Simulation summary

Formula; Symmetry; Method; Result
Li3Fe(O2)3; P6322; r²SCAN+U; "unit cell volume 193.8 Å³; number of atoms in the cell 20"
CuNbO3; C2/m; r²SCAN+U; "unit cell volume (Z = 8) 550.0 Å³; volume per atom 13.75 Å³"
CdYAsSe; R3m; r²SCAN+rVV10; "unit cell volume (hexagonal axes) 372.9 Å³; number of formula units Z 3"
Al3NPAs; P3m1; PBEsol; unit cell volume (6 atoms) 105.4 Å³
Ba5MgTe5S; Cm; PBEsol; "unit cell volume 909.0 Å³; number of atoms in the cell 24"
Ca2TiSiO6; P4/mmm; PBEsol; "unit cell volume 103.0 Å³; number of atoms in the cell 10"
CsYCdSe3; Cmcm; PBE; "unit cell volume 788.8 Å³; number of atoms in the cell 24"
3R-GaSe; -; vdW-DF3-opt2; "unit cell volume (hexagonal axes) 297.0 Å³; number of atoms in the cell 12; volume per atom 24.75 Å³"
Ag9Cu; P4/mmm; PBEsol; unit cell volume (10 atoms) 161.4 Å³
ZnSe; P4/nmm; r²SCAN+D3(BJ); "unit cell volume 88.68 Å³; number of atoms in the cell 4; volume per atom 22.17 Å³"
HfSTe; F-43m; AM05; unit cell volume (Z = 16) 1294 Å³
AlCo3; Pm-3m; MACE-MPA-0 (machine-learned potential); unit cell volume (4 atoms) 45.35 Å³
Pb8TeSSe6; P2/m; GFN1-xTB (tight binding); "unit cell volume 417.3 Å³; number of atoms in the cell 16"
orthorhombic CsPbBr3; Pnma; SCAN; "unit cell volume 800.2 Å³; number of formula units Z 4"
Ga3P2As; Imm2; PBE; unit cell volume (Z = 2) 261.3 Å³
Cd2ZnSe2Te; I-4m2; r2SCAN; "unit cell volume (Z = 2) 343.4 Å³; volume per atom 28.61 Å³"